SiBCNH3Cl5 in No. 11 by r2SCAN+rVV10 → occupation n_2p per N atom 4.2, centre of gravity of the occupied N 2p states with respect to the top of the valence band -4.05 eV, occupation n_1s per H atom 0.8, centre of gravity of the occupied H 1s states with respect to the top of the valence band -5.03 eV, occupation n_3p per Cl atom 5.3, centre of gravity of the occupied Cl 3p states with respect to the top of the valence band -2.27 eV
potassium radium iodide K3RaI4 in No. 194 by r2SCAN+rVV10 → μ_0M_s 0.033 T, spin polarization at EF 22 %
gold gallium sulfide AuGaS2 in No. 9, point defect N(S), Wyckoff 4a (0.26, 0.17, 0.77), at the chemical potential limit that most favors the defect by r2SCAN with HSE06 band edges (remark: further charges may be stable) → formation energy with the Fermi level at midgap 2.53 eV
barium iron tungsten oxide Ba3Fe2WO9 in No. 164 by r2SCAN+U → me* (∥ ab) 3.2 m_0, electron effective mass along c 7.1 m_0
calcium bismuth oxide CaBi2O6 in No. 162 by r²SCAN → nearest-neighbour bond length d(Bi–O) 2.11 Å, nearest-neighbour bond length d(Ca–O) 2.41 Å
SnHgCu2Te3S in No. 8 by r2SCAN+SOC (remark: The undoped crystal's own electrons and holes change the coefficient by 10 μV/K or more up to 10²⁰ per cm³ at 300 K, up to 10²⁰ at 600 K and up to 10²⁰ at 900 K, and the second set's often at heavier doping and lower temperature too. Those values, of which some even have their sign reversed, hang on the overlap, and on giving electrons and holes the same relaxation time. r2SCAN can close a real gap. HSE06 gives these bands a gap of 0.25 eV) → intrinsic σ/τ at room temperature 4.5 ×10¹⁸ per Ω m s, intrinsic σ/τ at 600 K 6.1 ×10¹⁸ per Ω m s, intrinsic σ/τ at 900 K 8.9 ×10¹⁸ per Ω m s
Cs3ScF6 in P4/mnc by r2SCAN+rVV10 → mass per unit volume 4.33 g/cm³, energy relative to competing phases -7 meV per atom, cohesion energy 4.76 eV per atom
strontium bismuth oxide SrBiO3 in No. 15 by r²SCAN → bulk modulus B 117 GPa
intermetallic CaLa2Cu in No. 63 by r²SCAN → worst-axis resistivity scaling figure of merit ρ0 × λ 32.6 ×10⁻¹⁶ Ω m²
LiRhS2 in P-3m1, +3% shear strain between [0001] and [1-100] by PBEsol (remark: doubtful) → relative permittivity εr (electronic contribution, averaged over directions) 14.65, isotropically averaged refractive index n(λ → ∞) 3.828
intermetallic MgTi2Au in No. 4 by r²SCAN → max. atomic moment 0.60 Bohr magnetons, μ_0M_s 0.01 T, unsigned degree of spin polarisation at EF 1 %
cobalt gallium carbide Co5GaC2 in No. 71, under biaxial strain of +1% in the (001) plane, other dimensions fixed by PBEsol → nearest-neighbor distance averaged over all atoms 2.019 Å, distance from carbon to the closest atom in its first coordination shell 1.919 Å, maximum first-shell bond length around carbon 2.138 Å
calcium indium oxide CaIn2O4 in No. 227 by r²SCAN → quadrupole asymmetry parameter for oxygen 0.00, magnitude of the O quadrupole coupling constant 2.24 MHz, O NQR frequency ν_NQR (highest line) 0.673 MHz
tantalum niobium germanide TaNbGe in No. 69 by PBEsol+DMFT → maximum long-time d-shell magnetic moment in the paramagnetic phase 0.081 Bohr magnetons, largest instantaneous d-shell magnetic moment 1.732 Bohr magnetons, quasiparticle mass enhancement 1.059
intermetallic Sc5RhNi4 in No. 123 by SevenNet-l3i5 (machine-learned potential) (remark: without LO-TO splitting) → highest-frequency Γ mode without LO–TO splitting 281 1/cm
samarium nickel aluminum sulfide Sm3NiAlS7 in No. 173 by r²SCAN → nearest-neighbour bond length d(Al–S) 2.22 Å, nearest-neighbour bond length d(Ni–S) 2.44 Å, nearest-neighbour bond length d(Sm–S) 2.81 Å
Mg6Te5Se in C2/m, -3.6% uniaxial strain along [010], other dimensions held by HSE06 → calculated band-gap energy 0.97 eV
calcium indium arsenide CaIn2As2 in No. 194 by PET-OMat-S (machine-learned potential) → bulk modulus B 44 GPa
Cu2MgF8 in P21/c by r²SCAN → bulk modulus B 42 GPa
Cs5S2F in No. 15 by r2SCAN+rVV10 shifted to the HSE06 gap → RI (long-wavelength limit) 1.89, clamped-ion dielectric permittivity ε(∞) 3.58, real refractive index (589 nm) 1.97, Δn (long-wavelength limit) 0.042, birefringence value (Δn) at λ = 589 nm 0.056, Abbe's number 15
B19 TiAu in Pmma, +1.5% uniaxial strain along [010] by r²SCAN → magnetization M 0.58 μ_B/atom
MgBiAtO6 in No. 149 by r2SCAN shifted to the HSE06 gap+SOC → RI (long-wavelength limit) 2.58, clamped-ion dielectric permittivity ε(∞) 6.63, real refractive index (589 nm) 2.48, Δn (long-wavelength limit) 0.034, birefringence value (Δn) at λ = 589 nm 0.167, direct-transition absorption onset at α = 1 × 10⁴ cm⁻¹ 1.08 eV
zirconium zinc germanide ZrZnGe in No. 62 by r²SCAN → Drude plasma frequency 2.18 eV, r.m.s. Fermi speed 4.90 ×10⁵ m/s, ρλ 56.7 ×10⁻¹⁶ Ω m², lowest Drude plasma frequency 2.02 eV, plasma frequency along the direction where it is highest 2.28 eV, ρ × λ (best axis) 52.8 ×10⁻¹⁶ Ω m²
yttrium gallium sulfide Y3GaS6 in No. 36, point defect Zr(Y), Wyckoff 4a (0, 0.1, 0), at the chemical potential limit that most favors the defect by r2SCAN with HSE06 band edges → formation energy (charge +1, Fermi level at VBM) -1.50 eV, formation energy (charge 0, Fermi level at VBM) 0.94 eV, formation energy (charge -1, Fermi level at VBM) 3.57 eV